Computed values

Al2BiP (I-42d) / r2SCAN with spin-orbit coupling / Eg (r2SCAN+SOC): 0.88 eV